Simulation summary

With r²SCAN with HSE06 band edges, we obtain for a Ho dopant on a Cu site in Cu2GaAlO4 in P-3m1, trigonal (in the growth that favours it most) (remark: further charges may be stable) an E_f(q = +2, EF = E_VBM) of 2.42 eV, an E_f(q = +1, EF = E_VBM) of 4.91 eV and an E_f(q = 0, EF = E_VBM) of 7.46 eV.
With HISS, we obtain for Cd2 Mg1 S2 Te1 in No. 156 (at a pressure of 1.5 GPa) a lowest optical-branch frequency at the BZ center (negative for an imaginary mode) of 34.28 cm^-1.
With r2SCAN meta-GGA, we obtain for Ca2RuIrO6 in C2/m a density ρ of 6.95 g/cm³, a signed distance to the hull of all other phases (positive above) of 7 meV per atom, an atomization energy per atom of 5.43 eV per atom and a DOS(EF) of 0.12 per eV per atom.
With r²SCAN + SOC, we obtain for Cu1 La1 O8 W2 in No. 2 (remark: The undoped crystal's own electrons and holes change the coefficient by 10 μV/K or more up to 10¹⁸ per cm³ at 900 K, and the second set's often at heavier doping and lower temperature too. Those values hang on the gap, and on giving electrons and holes the same relaxation time. r2SCAN usually makes a gap too narrow. HSE06 gives these bands a gap of 2.64 eV) an undoped Seebeck coefficient along the best-conducting direction at 900 K of -147 μV/K, a 900 K undoped thermopower along the axis of second-highest σ of 399 μV/K and a 900 K undoped thermopower along the axis of third-highest σ of -773 μV/K.
With r²SCAN+rVV10, we obtain for Cs4 I5 In1 in No. 79 a net magnetization of 0.00 μB per atom.
Calculations on Al2 Ru1 Ti1 in No. 216 (at a pressure of 8 GPa) with HSE06 hybrid DFT yield a computed Eg^dir of 0.994 eV.
With r²SCAN with HSE06 band edges, we obtain for the Oᵢ defect in benitoite-type KMgP₃O₉ (remark: further charges may be stable) a (-/2-) double acceptor level above the valence band of 3.77 eV and a (-/2-) double acceptor level below the conduction band of 3.24 eV.
Calculations on Y3O3Te in R-3 with r2SCAN meta-GGA yield an Y–O nearest-neighbor distance of 2.27 Å and an Y–Te nearest-neighbor distance of 3.12 Å.
Calculations on rubidium hydroxide in No. 11 with r2SCAN meta-GGA yield a stiffness coefficient c11 of 42.1 GPa, a stiffness coefficient c12 of 20.1 GPa, a stiffness coefficient c13 of 10.2 GPa, a stiffness coefficient c22 of 38.3 GPa, a stiffness coefficient c23 of 8.6 GPa and a stiffness coefficient c33 of 32.3 GPa.
Calculations on Bi4 Sr3 in No. 63 with r²SCAN+rVV10 yield a R at λ = 450 nm of 48 %, a R at λ = 550 nm of 51 %, a R at λ = 633 nm of 51 % and a R at λ = 650 nm of 50 %.
With HSE06 + SOC, we obtain for electrons in ScInO3 in P63/mmc a (S²σ/τ)_max at T = 300 K of 2.3 ×10¹⁰ W/(m K² s), a (S²σ/τ)_max at T = 600 K of 6.6 ×10¹⁰ W/(m K² s) and a (S²σ/τ)_max at T = 900 K of 12 ×10¹⁰ W/(m K² s).
With r²SCAN+U, we obtain for V4O5F7 in P21 a mean Bader basin volume V_Bader of V of 6.9 Å³, a mean Bader basin volume V_Bader of O of 14.5 Å³ and a mean Bader basin volume V_Bader of F of 13.6 Å³.